Simulation summary

| formula | space group | method | result | experimental value |
|---|---|---|---|---|
| diamond-cubic Ge | Fd-3m | revPBE+D3 | lattice constant a 5.680 Å | a = 5.65 Å (diamond, 290 K) |
| In3AlAs3Sb | R3m | r²SCAN | lattice constant a 4.320 Å; lattice constant c 42.56 Å; density 5.199 g/cm³; mean distance to the nearest neighbour 2.628 Å | - |